Simulation summary

Crystal & Space group & Functional & Result \\
\hline
tetragonal SrCu2(BO3)2 (SCBO) & I4/mcm, no. 140 & r2SCAN & effective mass of electrons in the (001) plane 1.6 m0; c-axis electron effective mass 18 m0 \\
BPS4 & P222 & r2SCAN+rVV10 & effective electron mass in the b direction 1.6 m0; effective electron mass in the a direction 4.1 m0; c-axis electron effective mass 7.0 m0 \\
monoclinic C28H20CoN8O12 & C2, no. 5 & r2SCAN+rVV10 & c-axis electron effective mass 8.2 m0; effective electron mass in the b direction 26 m0 \\
monoclinic RbCdBr2F & P21/m, no. 11 & r2SCAN+rVV10 & effective electron mass in the b direction 0.31 m0; effective electron mass at 3° to the [10−1] direction 0.45 m0; effective electron mass at 3° to the [101] direction 0.48 m0 \\
triclinic C7H12NO5P & P-1, no. 2 & r2SCAN+rVV10 & m_e* at 5° from b 2.1 m0; electron effective mass in a direction tilted 3 degrees from the a axis 4.0 m0 \\
triclinic Mn3Cr2Nb(PO4)6 & P1, no. 1 & r2SCAN+U & conduction-band effective mass along the [11−1] axis 3.9 m0; effective electron mass at 4° to the [1−11] direction 6.2 m0 \\
orthorhombic La3AtO7 & Cmcm, no. 63 & r2SCAN & c-axis electron effective mass 0.63 m0; effective electron mass in the b direction 14 m0; effective electron mass in the a direction 21 m0 \\
orthorhombic EuThF6 (europium thorium fluoride) & Cmme, no. 67 & r2SCAN & effective electron mass in the a direction 5.8 m0 \\
GaHfMoO6 & P42nm & r2SCAN+U & effective mass of electrons in the (001) plane 6.4 m0; c-axis electron effective mass 17 m0 \\
HBO2 & P21/c & r2SCAN+rVV10 & effective electron mass at 11° to the [101] direction 0.48 m0; effective electron mass at 12° to the [10−1] direction 0.60 m0; effective electron mass in the b direction 0.66 m0 \\
Bi2Fe2Al2O9 & Pbam & r2SCAN+U & effective electron mass in the b direction 5.9 m0; effective electron mass in the a direction 12 m0; c-axis electron effective mass 14 m0 \\
rhombohedral LuScN2 (lutetium scandium nitride) & R-3m, no. 166 & r2SCAN & effective mass of electrons in the (001) plane 0.21 m0; c-axis electron effective mass 0.20 m0 \\
K2CdI2F2 & I4/mmm & r2SCAN+rVV10 & effective mass of electrons in the (001) plane 0.54 m0; c-axis electron effective mass 0.33 m0 \\
monoclinic Ag5Al2F12 (silver aluminum fluoride) & C2/m, no. 12 & r2SCAN & effective electron mass in the a direction 4.8 m0; effective electron mass in the b direction 9.4 m0 \\
monoclinic Na3TbEr2S6 (sodium terbium erbium sulfide) & C2/m, no. 12 & r2SCAN & effective electron mass in the a direction 0.48 m0; effective electron mass in the b direction 0.48 m0; m_e* (⊥ ab) 0.72 m0 \\
monoclinic CH6N2OS & P21/c, no. 14 & r2SCAN+rVV10 & effective electron mass at 19° to the [10−1] direction 1.9 m0; effective electron mass at 3° to the [101] direction 2.1 m0; effective electron mass in the b direction 3.5 m0 \\